First-principles data

DFT-HSE06 gives the (010) facet of Ca2AlBiO6 [P2_1/c] (8.4 Å slab) an average nearest-neighbour interatomic distance of 1.976 Å, a film thickness (nucleus to nucleus) of 7.708 Å and a shortest interatomic distance of 1.755 Å.

r2SCAN+U predicts that Ni3Sb4O6F6 [I-43m] has a F-site Vzz of 9.59 ×10²¹ V/m² and a F quadrupolar asymmetry parameter ηQ of 0.00.